DFT results

According to HSE12s, orthorhombic Ni2PdSc9 [Immm] has a unit cell volume of 500.6 Å³, a number of formula units Z of 2 and a volume per atom of 20.86 Å³.
According to PET-OMat (a learned potential that was trained on PBE), at its own relaxed structure and not DFT's, orthorhombic silver sulfate has a cell volume V (Z = 8) of 817.6 Å³ and a volume per atom of 14.60 Å³.
According to HSE06 hybrid DFT, monoclinic B2LaNa3O6 [P2_1/c] has a conventional cell volume of 621.6 Å³ and a number of formula units Z of 4.
At the DFT (PBE) level, trigonal AlInN2 [P3m1] shows a volume of the unit cell of 106.1 Å³ and a number of formula units Z of 2.
According to PET-OMAD-S (machine-learned potential), tetragonal BaN2Zr [P4/nmm] has a volume of the conventional unit cell (Z = 2) of 142.8 Å³.
At the DFT (PBEsol) level, Na4Mg2Zn2SbAs3 [Fmm2] shows a volume of the unit cell (48 atoms) of 1086 Å³ and a volume per atom of 22.63 Å³.
At the DFT (PBE) level, Ge3CSi4O16 [C2] shows a conventional cell volume of 672.9 Å³ and a number of atoms in the cell of 48.
At the SevenNet-l3i5 (machine-learned potential) level, ErYAg6 [R-3m] shows a cell volume V (hexagonal axes) of 499.9 Å³ and a number of formula units Z of 3.
According to DFT (PBE), Ge2SnZrO6 [Fm-3m] has a unit cell volume (Z = 4) of 547.3 Å³.
According to r²SCANh, alpha-strontium metasilicate [C2/c] has a volume of the conventional unit cell of 889.8 Å³, a number of atoms in the cell of 60 and a volume per atom of 14.83 Å³.
At the r2SCAN meta-GGA level, CsCl-type LiPd [Pm-3m] shows a unit cell volume (2 atoms) of 25.92 Å³.
At the DFT (PBE) level, tetragonal ordered CuBr0.5Cl0.5 [P-4m2] shows a conventional cell volume of 86.71 Å³ and a number of atoms in the cell of 4.
At the DFT (PBE) level, orthorhombic N2OTi2 [Cmc2_1] shows a volume of the unit cell (20 atoms) of 333.9 Å³.
According to DFT (PBE), tetragonal CuTi [P4/mmm] has a unit-cell volume of 29.38 Å³ and a number of atoms in the cell of 2.
At the r²SCAN+D3(BJ)-ATM level, GaSiGe2C3N [Pm] shows a cell volume V of 90.35 Å³, a number of formula units Z of 1 and a volume per atom of 11.29 Å³.
According to GFN1-xTB (tight binding), cubic ordered Al0.25Ga0.75P [P-43m] has a unit-cell volume of 177.7 Å³ and a number of atoms in the cell of 8.